DFT results

[HSEsol] Ni6CuAgIn4 [I4/mmm], on the lattice of Ni6CuAgAl4: theoretical band-gap energy = 0.00 eV
[HSE06] TlCuTiSe3 [P2_1/m, monoclinic]: theoretical band-gap energy = 0.85 eV
[HSE06] AgMn2AlTe4 [I-4]: theoretical band-gap energy = 2.36 eV
[HSE06] AuCuHgSiS4 [I-4]: theoretical band-gap energy = 1.20 eV
[GW (G₀W₀@r²SCAN)] Ti2GeO6 [Ibam, orthorhombic]: theoretical band-gap energy = 6.69 eV
[SG4] Au6Pt5 [Immm]: theoretical band-gap energy = 0.00 eV
[B3LYP] H3Se2 [P1, triclinic], at 4 GPa: theoretical band-gap energy = 3.15 eV
[GGA-PBEsol] MgCd2Se2Te [Cm, monoclinic]: theoretical band-gap energy = 0.64 eV